Simulation summary

With r2SCAN+rVV10, we obtain for monoclinic ZnTiNb2O8 (P2, monoclinic) a conventional cell volume (Z = 1) of 131.3 Å³. Calculations on orthorhombic NdRe2Si2 (Imma, orthorhombic) with DFT-r2SCAN yield a conventional cell volume (Z = 4) of 360.6 Å³. With GFN1-xTB (tight binding), we obtain for TiO2(B) (C2/m) a conventional cell volume (Z = 8) of 253.7 Å³. Calculations on NpZrF8 (I4122) with DFT-r2SCAN yield a conventional cell volume (40 atoms) of 495.6 Å³. With DFT-r2SCAN, we obtain for cubic MgTi3C (Pm-3m, cubic) a conventional cell volume of 76.76 Å³ and a number of formula units Z of 1. Calculations on triclinic KTaS4 (P1, triclinic) with HSEsol yield a conventional cell volume (Z = 2) of 336.8 Å³. With r2SCAN+U, we obtain for monoclinic Li4Ni3Fe(PO4)4 (Pm, monoclinic) a conventional cell volume (Z = 1) of 278.6 Å³ and a volume per atom of 9.950 Å³. With PET-OMAD-S (machine-learned potential), we obtain for orthorhombic AgGaTe2 (Ima2, orthorhombic) a conventional cell volume of 972.3 Å³ and a number of atoms in the cell of 32. Calculations on trigonal BaAl2SiSn (P3m1, trigonal) with DFT-r2SCAN yield a conventional cell volume of 135.2 Å³ and a number of formula units Z of 1. Calculations on C15 NdIr2 with revPBE+D3 yield a conventional cell volume (Z = 8) of 437.5 Å³. Calculations on tetragonal Co4PtAl5 (P4/mmm, tetragonal) with PET-OMat-S (machine-learned potential) yield a conventional cell volume (10 atoms) of 122.3 Å³. Calculations on cubic MnCo2Al (Fm-3m, cubic) with DFT-HSE06 (remark: doubtful) yield a conventional cell volume (Z = 4) of 215.0 Å³. With MS0, we obtain for cubic Sc3ZnO (Pm-3m, cubic) a conventional cell volume of 83.45 Å³ and a number of formula units Z of 1. With Stillinger-Weber (force field), we obtain for trigonal ordered Hg0.5Zn0.5Se0.5Te0.5 (P3m1, trigonal) a conventional cell volume of 112.9 Å³ and a number of atoms in the cell of 4. With DFT-PBEsol, we obtain for BeZn2S3 (Imm2) a conventional cell volume of 208.6 Å³, a number of formula units Z of 2 and a volume per atom of 17.38 Å³. Calculations on cubic TaGe (F-43m, cubic) with DFT-PBE yield a conventional cell volume (Z = 4) of 201.1 Å³ and a volume per atom of 25.13 Å³. Calculations on cubic RbBH4 (F-43m, cubic) with optB88-vdW yield a conventional cell volume of 326.2 Å³, a number of formula units Z of 4 and a volume per atom of 13.59 Å³. With DFT-PBE, we obtain for tetragonal CaIn4Sn3 (P4/mmm, tetragonal) a conventional cell volume (8 atoms) of 219.9 Å³ and a volume per atom of 27.49 Å³. With DFT-r2SCAN, we obtain for cubic AgRh2S4 (Fd-3m, cubic) a conventional cell volume (Z = 8) of 1027 Å³. Calculations on orthorhombic ScSbTe3 (Cmc21, orthorhombic) with r2SCAN+D3(BJ) yield a conventional cell volume of 646.8 Å³, a number of formula units Z of 4 and a volume per atom of 32.34 Å³. Calculations on RhAl3 (P4/mmm) with DFT-PBEsol yield a conventional cell volume of 60.13 Å³ and a number of formula units Z of 1. With DFT-PBEsol, we obtain for monoclinic Co2AgPd (P2/m, monoclinic) a conventional cell volume (Z = 1) of 52.83 Å³ and a volume per atom of 13.21 Å³. Calculations on monoclinic LaPdAuSn2 (P21/m, monoclinic) with DFT-r2SCAN yield a conventional cell volume (Z = 2) of 237.4 Å³. Calculations on orthorhombic TmCoSi3 (Cmmm, orthorhombic) with DFT-r2SCAN yield a conventional cell volume of 316.4 Å³ and a number of atoms in the cell of 20.